| formula | symmetry | functional | calculated bandgap [eV] |
|---|---|---|---|
| Ga4Y2Ba6O15 | P2/c | G0W0 with spin-orbit coupling | 5.99 |